First-principles data

Calculations on CuFNaO4S in C2/c with r2SCAN+U yield a Cu NQCC (absolute value) of 112 MHz, a position of the highest-frequency peak in the copper NQR spectrum of 56.9 MHz, a zz component of the S electric-field-gradient tensor in its principal axis system of 2.02 ×10²¹ V/m², an asymmetry parameter of the electric field gradient at S of 0.53, a S NQCC (absolute value) of 3.39 MHz and a position of the highest-frequency peak in the sulfur NQR spectrum of 1.77 MHz.
Calculations on AgIn3IrPdY3 in P-6 with r2SCAN meta-GGA yield an imaginary dielectric function ε2 (interband only) at 3 eV of 14 and an imaginary dielectric function ε2 (interband only) at 5 eV of 6.2.